Computed values

Within derived from AMSET without the carriers' screening of phonons (r2SCAN's bands fitted to HSE06's, with spin-orbit coupling), and from the phonons' Boltzmann equation (r2SCAN+rVV10), MoTeSe [#164] (temperature: 300) is found to have a maximum n-type thermoelectric figure of merit at 900 K (κ_L scaled from 300 K) of 0.89.

Within derived from AMSET without the carriers' screening of phonons (r2SCAN's bands fitted to HSE06's, with spin-orbit coupling), and from the phonons' Boltzmann equation (r2SCAN), Na3SbO4 [#13] is found to have a maximum n-type thermoelectric figure of merit at 900 K (κ_L scaled from 300 K) of 0.119.